Calculated properties

At the r²SCAN level, CaSnO$_3$ in No. 148 (ε = -3% along [11$\bar{2}$0], all other strain components zero) (remark: without LO-TO splitting) shows a highest zone-center phonon frequency of 648 cm-1.
According to r²SCAN, Cs2ZnRu(CN)6 in Fm-3m has a shear modulus of 10.1 GPa, a Young's modulus of 28.8 GPa, a Poisson ratio of 0.42, a density of 3.28 g/cm³, a hydrostatic bulk modulus of 61.6 GPa and a universal anisotropy index of 7.1.